Computed values

Q: What does HSE06 with spin–orbit coupling give for mobile holes (h⁺) in Pt3Li4Si [No. 155]?
A: The Seebeck coefficient at 900 K (doping 1e+18 per cm³) is 5 μV/K, the Seebeck coefficient at 900 K (doping 1e+19 per cm³) is 5 μV/K, the Seebeck coefficient at 900 K (doping 1e+20 per cm³) is 5 μV/K and the Seebeck coefficient at 900 K (doping 1e+21 per cm³) is 6 μV/K.

Task: estimate the HSE06 with spin–orbit coupling result for free carriers (electrons) in TaGaF6 [No. 225] (remark: The electrons are so heavy that they may hop rather than move in bands, which the calculation assumes).
Answer: Seebeck coefficient at 900 K (doping 1e+18 per cm³) -831 μV/K, Seebeck coefficient at 900 K (doping 1e+19 per cm³) -632 μV/K, Seebeck coefficient at 900 K (doping 1e+20 per cm³) -433 μV/K and Seebeck coefficient at 900 K (doping 1e+21 per cm³) -232 μV/K

Task: estimate the r²SCAN with spin–orbit coupling result for free carriers (electrons) in rock-salt LaSb [No. 225] (remark: The undoped crystal's own electrons and holes change the coefficient by 10 μV/K or more up to 10²⁰ per cm³ at 300 K, up to 10²⁰ at 600 K and up to 10²⁰ at 900 K, and the second set's often at heavier doping and lower temperature too. Those values hang on the overlap, and on giving electrons and holes the same relaxation time. r2SCAN can close a real gap. HSE06 gives these bands no gap).
Answer: Seebeck coefficient at 900 K (doping 1e+18 per cm³) -26 μV/K, Seebeck coefficient at 900 K (doping 1e+19 per cm³) -27 μV/K, Seebeck coefficient at 900 K (doping 1e+20 per cm³) -40 μV/K and Seebeck coefficient at 900 K (doping 1e+21 per cm³) -61 μV/K

Q: What does HSE06 with spin–orbit coupling give for holes in KAuF4 [I4/mcm] (remark: The holes are so heavy that they may hop rather than move in bands, which the calculation assumes)?
A: The Seebeck coefficient at 900 K (doping 1e+18 per cm³) is 855 μV/K, the Seebeck coefficient at 900 K (doping 1e+19 per cm³) is 657 μV/K, the Seebeck coefficient at 900 K (doping 1e+20 per cm³) is 458 μV/K and the Seebeck coefficient at 900 K (doping 1e+21 per cm³) is 256 μV/K.

Q: What does HSE06 with spin–orbit coupling give for free carriers (electrons) in InAgTeS4 [No. 74]?
A: The Seebeck coefficient at 900 K (doping 1e+18 per cm³) is -552 μV/K, the Seebeck coefficient at 900 K (doping 1e+19 per cm³) is -367 μV/K, the Seebeck coefficient at 900 K (doping 1e+20 per cm³) is -184 μV/K and the Seebeck coefficient at 900 K (doping 1e+21 per cm³) is -55 μV/K.

Q: What does HSE06 with spin–orbit coupling give for holes in α-SrSiO3 [C2/c] (remark: The holes are so heavy that they may hop rather than move in bands, which the calculation assumes)?
A: The Seebeck coefficient at 900 K (doping 1e+18 per cm³) is 844 μV/K, the Seebeck coefficient at 900 K (doping 1e+19 per cm³) is 646 μV/K, the Seebeck coefficient at 900 K (doping 1e+20 per cm³) is 447 μV/K and the Seebeck coefficient at 900 K (doping 1e+21 per cm³) is 249 μV/K.

Q: What does HSE06 with spin–orbit coupling give for mobile holes (h⁺) in Nb2O5 [No. 11]?
A: The Seebeck coefficient at 900 K (doping 1e+18 per cm³) is 845 μV/K, the Seebeck coefficient at 900 K (doping 1e+19 per cm³) is 647 μV/K, the Seebeck coefficient at 900 K (doping 1e+20 per cm³) is 449 μV/K and the Seebeck coefficient at 900 K (doping 1e+21 per cm³) is 256 μV/K.

Task: estimate the r²SCAN with spin–orbit coupling result for mobile holes (h⁺) in SrGeO3 [No. 221] (remark: The undoped crystal's own electrons and holes change the coefficient by 10 μV/K or more up to 10¹⁹ per cm³ at 900 K, and the second set's often at heavier doping and lower temperature too. Those values hang on the gap, and on giving electrons and holes the same relaxation time. r2SCAN usually makes a gap too narrow. HSE06 gives these bands a gap of 2.01 eV).
Answer: Seebeck coefficient at 900 K (doping 1e+18 per cm³) 276 μV/K, Seebeck coefficient at 900 K (doping 1e+19 per cm³) 626 μV/K, Seebeck coefficient at 900 K (doping 1e+20 per cm³) 438 μV/K and Seebeck coefficient at 900 K (doping 1e+21 per cm³) 243 μV/K

Task: estimate the r²SCAN with spin–orbit coupling result for free carriers (electrons) in Ga2SrSb2O7 [No. 155].
Answer: Seebeck coefficient at 900 K (doping 1e+18 per cm³) -705 μV/K, Seebeck coefficient at 900 K (doping 1e+19 per cm³) -506 μV/K, Seebeck coefficient at 900 K (doping 1e+20 per cm³) -308 μV/K and Seebeck coefficient at 900 K (doping 1e+21 per cm³) -112 μV/K

Q: What does r²SCAN with spin–orbit coupling give for mobile holes (h⁺) in Bi2Sr2Ba2S [No. 139] (remark: The undoped crystal's own electrons and holes change the coefficient by 10 μV/K or more up to 10¹⁸ per cm³ at 600 K and up to 10¹⁹ at 900 K, and the second set's often at heavier doping and lower temperature too. Those values hang on the gap, and on giving electrons and holes the same relaxation time. r2SCAN usually makes a gap too narrow)?
A: The Seebeck coefficient at 900 K (doping 1e+18 per cm³) is 23 μV/K, the Seebeck coefficient at 900 K (doping 1e+19 per cm³) is 314 μV/K, the Seebeck coefficient at 900 K (doping 1e+20 per cm³) is 202 μV/K and the Seebeck coefficient at 900 K (doping 1e+21 per cm³) is 61 μV/K.

Q: What does r²SCAN with spin–orbit coupling give for free carriers (electrons) in SnMgO3 [No. 140]?
A: The Seebeck coefficient at 900 K (doping 1e+18 per cm³) is -466 μV/K, the Seebeck coefficient at 900 K (doping 1e+19 per cm³) is -272 μV/K and the Seebeck coefficient at 900 K (doping 1e+20 per cm³) is -106 μV/K.

Task: estimate the HSE06 with spin–orbit coupling result for free carriers (electrons) in SrSiN2 [No. 14].
Answer: Seebeck coefficient at 900 K (doping 1e+18 per cm³) -589 μV/K, Seebeck coefficient at 900 K (doping 1e+19 per cm³) -394 μV/K, Seebeck coefficient at 900 K (doping 1e+20 per cm³) -222 μV/K and Seebeck coefficient at 900 K (doping 1e+21 per cm³) -116 μV/K

Q: What does HSE06 with spin–orbit coupling give for free carriers (electrons) in m-NbLaO4?
A: The Seebeck coefficient at 900 K (doping 1e+18 per cm³) is -776 μV/K, the Seebeck coefficient at 900 K (doping 1e+19 per cm³) is -578 μV/K, the Seebeck coefficient at 900 K (doping 1e+20 per cm³) is -381 μV/K and the Seebeck coefficient at 900 K (doping 1e+21 per cm³) is -192 μV/K.

Task: estimate the HSE06 with spin–orbit coupling result for mobile holes (h⁺) in Ba5B4O10F2 [No. 15] (remark: The holes are so heavy that they may hop rather than move in bands, which the calculation assumes).
Answer: Seebeck coefficient at 900 K (doping 1e+18 per cm³) 773 μV/K, Seebeck coefficient at 900 K (doping 1e+19 per cm³) 575 μV/K, Seebeck coefficient at 900 K (doping 1e+20 per cm³) 376 μV/K and Seebeck coefficient at 900 K (doping 1e+21 per cm³) 179 μV/K

Task: estimate the HSE06 with spin–orbit coupling result for mobile holes (h⁺) in LiNaSe [No. 62].
Answer: Seebeck coefficient at 900 K (doping 1e+18 per cm³) 721 μV/K, Seebeck coefficient at 900 K (doping 1e+19 per cm³) 523 μV/K, Seebeck coefficient at 900 K (doping 1e+20 per cm³) 328 μV/K and Seebeck coefficient at 900 K (doping 1e+21 per cm³) 152 μV/K

Q: What does r²SCAN with spin–orbit coupling give for free carriers (electrons) in Y2Se3 [No. 12]?
A: The Seebeck coefficient at 900 K (doping 1e+18 per cm³) is -640 μV/K, the Seebeck coefficient at 900 K (doping 1e+19 per cm³) is -443 μV/K, the Seebeck coefficient at 900 K (doping 1e+20 per cm³) is -249 μV/K and the Seebeck coefficient at 900 K (doping 1e+21 per cm³) is -85 μV/K.

Q: What does r²SCAN with spin–orbit coupling give for mobile holes (h⁺) in ZnMg2O3 [No. 164]?
A: The Seebeck coefficient at 900 K (doping 1e+18 per cm³) is 885 μV/K, the Seebeck coefficient at 900 K (doping 1e+19 per cm³) is 687 μV/K, the Seebeck coefficient at 900 K (doping 1e+20 per cm³) is 490 μV/K and the Seebeck coefficient at 900 K (doping 1e+21 per cm³) is 298 μV/K.

Task: estimate the r²SCAN with spin–orbit coupling result for free carriers (electrons) in delta-Y2S3 [No. 11].
Answer: Seebeck coefficient at 900 K (doping 1e+18 per cm³) -620 μV/K, Seebeck coefficient at 900 K (doping 1e+19 per cm³) -422 μV/K, Seebeck coefficient at 900 K (doping 1e+20 per cm³) -232 μV/K and Seebeck coefficient at 900 K (doping 1e+21 per cm³) -77 μV/K

Task: estimate the HSE06 with spin–orbit coupling result for mobile holes (h⁺) in Pd3P2Se6S2 [No. 164].
Answer: Seebeck coefficient at 900 K (doping 1e+18 per cm³) 775 μV/K, Seebeck coefficient at 900 K (doping 1e+19 per cm³) 577 μV/K, Seebeck coefficient at 900 K (doping 1e+20 per cm³) 378 μV/K and Seebeck coefficient at 900 K (doping 1e+21 per cm³) 179 μV/K

Task: estimate the HSE06 result for mobile holes (h⁺) in HoP5 [No. 11].
Answer: Seebeck coefficient at 900 K (doping 1e+18 per cm³) 15 μV/K, Seebeck coefficient at 900 K (doping 1e+19 per cm³) 411 μV/K, Seebeck coefficient at 900 K (doping 1e+20 per cm³) 259 μV/K and Seebeck coefficient at 900 K (doping 1e+21 per cm³) 120 μV/K

Q: What does HSE06 with spin–orbit coupling give for mobile holes (h⁺) in MgKP [No. 129]?
A: The Seebeck coefficient at 900 K (doping 1e+18 per cm³) is 780 μV/K, the Seebeck coefficient at 900 K (doping 1e+19 per cm³) is 582 μV/K, the Seebeck coefficient at 900 K (doping 1e+20 per cm³) is 384 μV/K and the Seebeck coefficient at 900 K (doping 1e+21 per cm³) is 195 μV/K.